DFT results

Q: What does r2SCAN give for LuCsO2 [P63/mmc]?
A: The unit cell volume (Z = 2) is 141.2 Å³.

Task: estimate the r2SCAN result for CoAlNb [P63/mmc].
Answer: unit-cell volume (Z = 2) 84.59 Å³ and volume per atom 14.10 Å³

Task: estimate the PBEsol result for In2Ba3O6 [I4/mmm].
Answer: unit-cell volume (22 atoms) 375.8 Å³

Q: What does rev-vdW-DF2 give for Ga4TeSe3 [Cm]?
A: The cell volume V (32 atoms) is 850.3 Å³.